{"compound": "ScZn on Si(111)", "method": "r²SCAN", "interface energy [J/m²]": 0.03}
{"compound": "La3Mg4Pd4", "space_group": "Immm", "method": "r²SCAN", "permittivity at 633 nm (ε1)": -6.9, "permittivity at 633 nm (ε2)": 12}
{"compound": "Sn2RhNiCo2Mn2", "space_group": "P-4m2", "method": "r²SCAN", "volume [Å³ per atom]": 14.1}
{"compound": "Be4Te3Se", "space_group": "P-4m2", "system": "(114) surface, ending in Be4Te3Se over Be4Te3Se", "method": "r²SCAN", "surface energy [J/m²]": 0.43}
{"compound": "Al(001) on top of MoO2(100)", "method": "r2SCAN+rVV10", "remark": "this method failed its lab check", "work of separation [J/m²]": 2.05, "work of adhesion (at most twice the metal's surface energy) [J/m²]": 2.05, "contact angle [degrees]": 44}
{"compound": "monoclinic indium orthotantalate", "method": "SCAN", "elastic constant C33 [GPa]": 297, "elastic constant C44 [GPa]": 81.0, "elastic constant C66 [GPa]": 74.0}
{"compound": "CsO2Cl", "space_group": "C2/c", "method": "GAM", "calculated smallest direct gap [eV]": 3.017}
{"compound": "V2CaB6", "space_group": "Immm", "method": "r²SCAN", "colour CIELAB (L*)": 75, "colour CIELAB (a*)": 2, "colour CIELAB (b*)": 3, "colour CIELAB (C*)": 4}
{"compound": "RhPd2Se4", "space_group": "P-1", "method": "r²SCAN", "field gradient Vzz (Rh) [×10²¹ V/m²]": 2.98, "field gradient's asymmetry (Rh)": 0.75}
{"compound": "ErLiGe", "space_group": "P-62m", "method": "HSE06", "undoped carriers of each sign (300 K) [per cm³]": 4.5e+19, "undoped carriers of each sign (600 K) [per cm³]": 7.1e+19, "undoped carriers of each sign (900 K) [per cm³]": 1.1e+20}
{"compound": "β-lanthanum disulphide", "method": "r²SCAN", "formation energy [eV per atom]": -2.15, "observed": "LaS2 (phase not stated): formation enthalpy = -656 kJ/mol (298 K)"}
{"compound": "CuPd5P", "space_group": "P4/mmm", "method": "r²SCAN", "states at the Fermi level per eV per atom of its element (Pd 4d)": 0.28, "states at the Fermi level per eV per atom of its element (Cu 3d)": 0.35, "states at the Fermi level per eV per atom of its element (P 3p)": 0.41}
{"compound": "In2CeCsI6", "space_group": "R3", "method": "r2SCAN+U", "hole mass (in the ab plane) [m_e]": 0.69, "hole mass (along c) [m_e]": 0.85}
{"compound": "TaHfMnO6", "space_group": "P42nm", "method": "r2SCAN+U", "mean Bader basin volume (Mn) [Å³]": 7.8, "mean Bader basin volume (Hf) [Å³]": 10.0, "mean Bader basin volume (Ta) [Å³]": 9.1, "mean Bader basin volume (O) [Å³]": 13.0}
{"compound": "C30H37NO6", "space_group": "P1", "method": "r2SCAN+rVV10", "mean Bader basin volume (C) [Å³]": 8.1, "mean Bader basin volume (H) [Å³]": 6.5, "mean Bader basin volume (O) [Å³]": 15.1, "mean Bader basin volume (N) [Å³]": 10.5}
{"compound": "Fe4VTi5", "space_group": "P4/mmm", "method": "r²SCAN", "density [g/cm³]": 6.42, "energy above competing phases [meV/atom]": 12, "cohesive energy [eV/atom]": 4.85, "states at Fermi level [per eV per atom]": 0.46}
{"compound": "AlCoTa", "space_group": "P-62m", "method": "r²SCAN", "net spin moment (with spin-orbit coupling) [μB per formula unit]": 0.99}
{"compound": "AsP5", "space_group": "Cm", "system": "P monovacancy (V_P), site 2a at 0.04 0 0.49", "method": "DD-RSH-CAM", "transition level above valence band (0/-1) [eV]": 0.05, "transition level below conduction band (0/-1) [eV]": 0.67}
{"compound": "AlZn12Ag6", "space_group": "R-3", "method": "r²SCAN", "nearest neighbours (Zn–Zn) [Å]": 2.60, "nearest neighbours (Ag–Zn) [Å]": 2.62, "nearest neighbours (Zn–Al) [Å]": 2.68}
{"compound": "Ag3Y3TeS8", "space_group": "R-3m", "system": "mobile electrons", "method": "r2SCAN + SOC", "Seebeck coefficient at 300 K (doping 1e+18 per cm³) [μV/K]": -521, "Seebeck coefficient at 300 K (doping 1e+19 per cm³) [μV/K]": -324, "Seebeck coefficient at 300 K (doping 1e+20 per cm³) [μV/K]": -145, "Seebeck coefficient at 300 K (doping 1e+21 per cm³) [μV/K]": -35}
{"compound": "Cu5Mg", "space_group": "R32", "method": "r²SCAN", "resistivity times mean free path along worst axis [×10⁻¹⁶ Ω m²]": 9.30}
{"compound": "melt-quenched amorphous Ge48Te21Se23S8", "method": "r2SCAN+rVV10", "remark": "a learned potential made the glass", "density [g/cm³]": 4.941, "Young's modulus [GPa]": 29.334, "mean coordination": 2.973, "mean bond length [Å]": 2.555, "formation energy [eV/atom]": -0.060}
{"compound": "Pd2YLa", "space_group": "Amm2", "method": "r²SCAN", "states at the Fermi level [per eV per atom]": 0.62}
{"compound": "GaCu2Ca", "space_group": "R-3m", "method": "r²SCAN", "remark": "metallic, and in good metals electrons carry most of the heat", "bulk over shear modulus": 1.91, "longitudinal sound speed [km/s]": 4.57, "transverse sound speed [km/s]": 2.54, "mean sound speed [km/s]": 2.83, "Debye temperature [K]": 316, "minimum lattice thermal conductivity [W/(m K)]": 0.76}
{"compound": "AlEr", "space_group": "Pbcm", "method": "r²SCAN", "resistivity times mean free path along worst axis [×10⁻¹⁶ Ω m²]": 43.4}
{"compound": "YLi2O6I", "space_group": "R-3", "system": "at 8 GPa", "method": "HSE06+BSE", "binding energy of the lowest direct exciton [eV]": 1.625, "energy of the lowest bright exciton [eV]": 4.520, "refractive index at 589 nm with excitons": 1.971}
{"compound": "V2FeAg2KO8", "space_group": "P-3", "method": "r2SCAN+U", "rms displacement along one axis at 298 K (K) [Å]": 0.158, "rms displacement along one axis at 298 K (Ag) [Å]": 0.119, "rms displacement along one axis at 298 K (Fe) [Å]": 0.087, "rms displacement along one axis at 298 K (V) [Å]": 0.081, "rms displacement along one axis at 298 K (O) [Å]": 0.123}
{"compound": "Pt2Cs3O4", "space_group": "Cmcm", "method": "HSE06", "calculated least direct gap [eV]": 1.11}
{"compound": "gamma-gallium monoselenide", "space_group": "R3m", "system": "Pt dopant on a Ga site (Pt_Ga) (site 1 of 2), 1 in 14", "method": "rVV10", "calculated gap between filled and empty levels [eV]": 0.000}
{"compound": "Pd2Ni2TiZr2As4", "space_group": "Pm", "system": "mobile electrons", "method": "r2SCAN + SOC", "remark": "The undoped crystal's own electrons and holes change the coefficient by 10 μV/K or more up to 10²¹ per cm³ at 300 K, up to 10²¹ at 600 K and up to 10²¹ at 900 K, and the second set's often at heavier doping and lower temperature too. Those values hang on the overlap, and on giving electrons and holes the same relaxation time. r2SCAN can close a real gap. HSE06 gives these bands no gap", "Seebeck coefficient at 600 K (doping 1e+18 per cm³) [μV/K]": -4, "Seebeck coefficient at 600 K (doping 1e+19 per cm³) [μV/K]": -5, "Seebeck coefficient at 600 K (doping 1e+20 per cm³) [μV/K]": -13, "Seebeck coefficient at 600 K (doping 1e+21 per cm³) [μV/K]": -62}
{"compound": "C10H12Se4", "space_group": "P21/c", "method": "HSE06", "calculated band gap [eV]": 3.92}
{"compound": "Li4RhH5", "space_group": "I4/mmm", "method": "r2SCAN + SOC", "remark": "The undoped crystal's own electrons and holes change the coefficient by 10 μV/K or more up to 10²¹ per cm³ at 300 K, up to 10²¹ at 600 K and up to 10²¹ at 900 K, and the second set's often at heavier doping and lower temperature too. Those values, of which some even have their sign reversed, hang on the overlap, and on giving electrons and holes the same relaxation time. r2SCAN can close a real gap", "undoped conductivity over relaxation time (a, 300 K) [×10¹⁸ per Ω m s]": 320, "undoped conductivity over relaxation time (a, 600 K) [×10¹⁸ per Ω m s]": 320, "undoped conductivity over relaxation time (a, 900 K) [×10¹⁸ per Ω m s]": 310, "undoped conductivity over relaxation time (c, 300 K) [×10¹⁸ per Ω m s]": 480, "undoped conductivity over relaxation time (c, 600 K) [×10¹⁸ per Ω m s]": 480, "undoped conductivity over relaxation time (c, 900 K) [×10¹⁸ per Ω m s]": 480}